Q: What does r2SCAN+rVV10 give for La2PI (R-3m)?
A: The net magnetic moment μ is 0.0 μB/atom.

Q: What does r2SCAN+U give for CuF6Ni (No. 148)?
A: The r2SCAN+U lattice heat capacity per unit volume at 298 K in the harmonic approximation is 3.02 MJ/(m³·K).